Simulation summary

At the DFT (r2SCAN) level, RhTi₂Te₄ (C2/m, No. 12) shows a product of resistivity and electron mean free path along the least favourable axis of 75.5 ×10⁻¹⁶ Ω m².
According to DFT (r2SCAN), Ca₃Ni₆Pd₂Pt (R-3m, No. 166) has a product of resistivity and electron mean free path along the least favourable axis of 22.3 ×10⁻¹⁶ Ω m² and a spin polarisation of the current of 17 %.